## LuScO2 (space group R-3m)
r2SCAN results
plasmonic quality factor −ε_1/ε_2 at 633 nm: 0.35
solar absorptance α_s (opaque): 59 %
spectral width of the hyperbolic regime: 0.82 eV
mean ε2 over 800–2500 nm (interband only, no Drude term): 13

## LiTaIr2 (space group Fm-3m)
r2SCAN results
plasmonic quality factor −ε_1/ε_2 at 633 nm: 0.33
solar absorptance α_s (opaque): 41 %
daylight transmittance of a 10 nm film: 30 %
mean ε2 over 800–2500 nm (interband only, no Drude term): 53